Compound	Symmetry	Method	Result
cubic BTO	No. 221	MACE-MPA-0 (machine-learned potential)	volume of the unit cell (5 atoms) 65.52 Å³; volume per atom 13.10 Å³
Hg₂MgSeTe₂	No. 156	DFT-PBE	volume of the unit cell (Z = 1) 203.1 Å³; volume per atom 33.85 Å³